BaRuN3 in Cmcm | r2SCAN | field gradient Vzz (Ba) -5.76 ×10²¹ V/m² | field gradient's asymmetry (Ba) 0.36 | quadrupole coupling size (Ba) 32.8 MHz | highest NQR line (Ba) 16.8 MHz | field gradient Vzz (Ru) 2.59 ×10²¹ V/m² | field gradient's asymmetry (Ru) 0.70
amorphous Ga95Zn5 oxide | r²SCAN with HSE06's shift (remark: a learned potential made the glass) | refractive index at 633 nm 1.897
TaPd₄Au₃ in C2/m | r2SCAN | mean interband ε2 from 800 to 2500 nm 40
CdZn₄SSe₄ in I4̄m2 | PET-OMAD-S+D3(BJ) (machine-learned potential) | bulk modulus 67 GPa
scheelite-type SrMoO₄, substitutional arsenic impurity at the molybdenum site, substituted fraction x = 1/4 | r2SCAN | net spin moment of the cell 1 μB | largest spin moment on one atom 0.190 μB
Eu₂Zn₇Al in P4̄m2 | PBEsol | density 7.062 g/cm³ | mean distance to the nearest neighbour 2.634 Å | mean distance from the Eu site to its 16 nearest neighbours 3.289 Å
Ru₄Zn₂AlGe in P4/mmm | PBEsol | elastic constant C33 312.4 GPa | elastic constant C44 135.5 GPa | Poisson's ratio (Hill average) 0.302 | longitudinal speed of sound in a polycrystal 6.009 km/s | transverse speed of sound in a polycrystal 3.198 km/s | elastic Debye temperature 450.1 K
ScPt₂Zn in I4/mmm | PBEsol | lowest optical phonon at the zone centre (negative if imaginary) 102.8 cm⁻¹
MnFePtGa in F4̄3m | TM | computed band gap 0.00 eV
half-Heusler TiPtGe in F4̄3m, ε_biax = +1.6% in the (001) plane | r2SCAN | lowest optical phonon at the zone centre (negative if imaginary) 190.0 cm⁻¹
Ag₅Al₃ in P3m1 | PET-OMat-S (machine-learned potential) | volume 17.2 Å³/atom
InScZnO₄ in R3m | SevenNet-0 (machine-learned potential) | shear modulus (Hill average) 48.39 GPa | Young's modulus (Hill average) 130.8 GPa | elastic constant C11 235.5 GPa | elastic constant C12 148.2 GPa | elastic constant C13 91.92 GPa | elastic constant C33 202.3 GPa
NaErP2S6 in P-1 | r2SCAN | shear modulus 17.1 GPa | Young's modulus 43.0 GPa | Poisson ratio 0.26 | density 3.30 g/cm³ | hydrostatic bulk modulus 29.2 GPa | universal anisotropy index 0.58
Tl₃VCl₇ in Cm | r²SCAN+U+rVV10 | magnetisation 0.038 T
Na₂LiMoCl₆ in R3 | HSE06 | sizes of the largest moments within atomic spheres (Mo) 2.13 μB
MgZn₃S₄ (011) surface in Pm, terminated by Zn₂S₂ over MgZnS₂, from the bulk band edges | HSE06 | surface electron affinity 3.48 eV
BaZrO₃ in I4/mcm, oxygen vacancy, Wyck. 4a, frac. coords. 0 0 0.25 | r²SCAN with HSE06 band edges (remark: further charges may be stable) | emission width at 300 K (hole capture at charge +1) 0.64 eV
rock-salt NaBr in Fm-3m | r²SCAN+rVV10 | elastic constant (C11) 53.5 GPa | elastic constant (C12) 9.7 GPa | elastic constant (C44) 11.0 GPa; vs experiment: C11 = 41.1 GPa, C12 = 9.7 GPa (rock-salt, single crystal, 293 K), C44 = 9.7 GPa (rock-salt, single crystal, 293 K)
RbH (100) [Fm3̄m] covered by PrN (100) [Fm3̄m] | r²SCAN+rVV10 with HSE06 band edges (remark: 4f levels left out) | valence offset (film less substrate) 2.04 eV | conduction offset (film less substrate) -1.44 eV
ScTi3Co4 in P4/mmm | r2SCAN | states at the Fermi level 0.47 per eV per atom
CaₓPb₁₋ₓSnO₃ (x = 0.5)/Ba₀.₅Ca₀.₅Hf₀.₅Ti₀.₅O₃ interface, strained to Ba₀.₅Ca₀.₅Hf₀.₅Ti₀.₅O₃ (001) | a dielectric-dependent hybrid+SOC (remark: this method failed a lab check: barrier for electrons) | electron barrier from the first layer into the second 0.193 eV
kyawthuite (BiSbO4) in C2/c, interstitial Bi | r²SCAN with HSE06 band edges (remark: further charges may be stable) | transition level below conduction band (+5/+3) 3.86 eV | transition level above valence band (+3/+2) 3.21 eV | transition level below conduction band (+3/+2) 1.08 eV | transition level above valence band (+2/+1) 3.25 eV | transition level below conduction band (+2/+1) 1.04 eV
GaAlVF₆ in P312 | r²SCAN+U | bulk over shear modulus 3.07 | longitudinal sound speed 4.35 km/s | transverse sound speed 2.07 km/s | mean sound speed 2.33 km/s | Debye temperature 283 K | minimum lattice thermal conductivity 0.79 W/(m K)
CaNiSn2Ge in I4mm | WC | energy of formation -0.45 eV/atom